First-principles data

## Ba4CoO5 (P4/nmm)
r2SCAN+U results
energy above competing phases: 122 meV/atom

## NaLi2PH2 (Pmc21)
DFT (r2SCAN) results
energy above competing phases: 51 meV/atom
cohesive energy: 2.49 eV/atom

## orthorhombic NbOF3 (Cmcm, orthorhombic)
r2SCAN+rVV10 results
energy above competing phases: -42 meV/atom

## orthorhombic FeSr2As2 (Ibam, orthorhombic)
r2SCAN+rVV10 results
energy above competing phases: 35 meV/atom

## orthorhombic K2Se2 (Cmce, orthorhombic)
r2SCAN+rVV10 results
energy above competing phases: 26 meV/atom

## orthorhombic NaC9 (Cmmm, orthorhombic)
r2SCAN+rVV10 results
energy above competing phases: 34 meV/atom
states at Fermi level: 0.20 per eV per atom

## monoclinic CrFe4Ba3O12 (C2, monoclinic)
r2SCAN+U results
energy above competing phases: 9 meV/atom

## monoclinic Sr2BN5 (C2/m, monoclinic)
DFT (r2SCAN) results
energy above competing phases: 46 meV/atom

## cubic Ru2MgSb (Fm-3m, cubic)
DFT (r2SCAN) results
energy above competing phases: 39 meV/atom
states at Fermi level: 0.35 per eV per atom

## orthorhombic Mn3Ge2As (Cmcm, orthorhombic)
DFT (r2SCAN) results
energy above competing phases: 12 meV/atom
states at Fermi level: 0.32 per eV per atom

## rhombohedral Sb2Te3 (R3m, rhombohedral)
rev-vdW-DF2 results
energy above competing phases: 11 meV/atom

## tetragonal ScCsI4 (I-4, tetragonal)
r2SCAN+rVV10 results
energy above competing phases: 104 meV/atom

## orthorhombic BiOF (Cccm, orthorhombic)
hybrid DFT (HSE06) results
energy above competing phases: 149 meV/atom

## monoclinic LiSbSi2O6 (C2/c, monoclinic)
r2SCAN+rVV10 results
energy above competing phases: 21 meV/atom

## orthorhombic SrCsPSe2S2 (Pnma, orthorhombic)
r2SCAN+rVV10 results
energy above competing phases: -1 meV/atom

## Mo6Be2C7 (R3m)
DFT (r2SCAN) results
energy above competing phases: 8 meV/atom
cohesive energy: 6.48 eV/atom
states at Fermi level: 0.17 per eV per atom

## monoclinic MnNiSe2 (C2, monoclinic)
DFT (r2SCAN) results
energy above competing phases: 66 meV/atom

## tetragonal BeScSiAs (P4/nmm, tetragonal)
DFT (r2SCAN) results
energy above competing phases: 221 meV/atom
states at Fermi level: 0.17 per eV per atom

## tetragonal Pt2RhNi2 (I4mm, tetragonal)
DFT (r2SCAN) results
energy above competing phases: 24 meV/atom
states at Fermi level: 0.95 per eV per atom

## monoclinic Hg3S3O4 (Cm, monoclinic)
rev-vdW-DF2 results
energy above competing phases: 11 meV/atom

## monoclinic Fe2O3 (C2/c, monoclinic)
r2SCAN+U results
energy above competing phases: 74 meV/atom

## NiTcO3 (R-3)
r2SCAN+rVV10 results
energy above competing phases: 24 meV/atom

## AgIrF6 (R-3)
r2SCAN+rVV10 results
energy above competing phases: -60 meV/atom
states at Fermi level: 0.41 per eV per atom

## trigonal Hf2CN4 (P-3m1, trigonal)
r2SCAN+rVV10 results
energy above competing phases: -35 meV/atom

## NaCuTe (P63/mmc)
r2SCAN+rVV10 results
energy above competing phases: 24 meV/atom

## tetragonal Cd5Na3K2O5F5 (P4mm, tetragonal)
DFT (r2SCAN) results
energy above competing phases: 62 meV/atom

## Y2ReOs3 (P63/mmc)
DFT (PBE) results
energy above competing phases: -5 meV/atom

## monoclinic RuBaKO4 (C2/m, monoclinic)
DFT (r2SCAN) results
energy above competing phases: 19 meV/atom

## orthorhombic BaNaAs (Pnma, orthorhombic)
r2SCAN+rVV10 results
energy above competing phases: 6 meV/atom

## orthorhombic HgPbF4 (Fddd, orthorhombic)
optB86b-vdW results
energy above competing phases: 5 meV/atom

## monoclinic Ba2PI2 (C2/m, monoclinic)
r2SCAN+rVV10 results
energy above competing phases: 44 meV/atom

## TaWSe2S2 (P-6m2)
DFT (r2SCAN) results
energy above competing phases: 18 meV/atom
states at Fermi level: 0.45 per eV per atom